DFT results

When Al on P's site in MgBeSi2P4 (space group I-4) is calculated with the study of a defect (r2SCAN, against HSE06's band edges), the defect's formation energy in mid-gap, under the growth that favours it is 2.99 eV.